Calculated properties

* W$_2$Ru$_5$Ni (Amm2, orthorhombic): DFT (r2SCAN) unit cell volume 218.8 Å³, number of formula units Z 2
* Ga2Al2N3P (Pmm2): rev-vdW-DF2 unit-cell volume 105.1 Å³, number of atoms in the cell 8
* Ti6MoSb2 (P-62m): PET-OMat-S (machine-learned potential) unit cell volume (9 atoms) 164.2 Å³
* Sc$_4$O$_4$I$_3$Br (Cm, monoclinic): r2SCAN+D3(BJ) cell volume V (24 atoms) 519.4 Å³